DFT results

formula & theory & remark & result \\
\hline
Ca2La2O5/Si & r²SCAN with hybrid band edges & a learned potential made the glass; this method failed its lab check & CBM of Ca2La2O5 relative to Si 1.718 eV; VBM of Si relative to Ca2La2O5 2.22 eV \\
GdInO3(11-20) with a Pb(111) overlayer & r²SCAN+rVV10 with HSE06 band edges & this method failed a lab check: a barrier's change between two metals on one substrate; 4f levels left out & φ_Bn 0.217 eV; φ_Bp 3.32 eV \\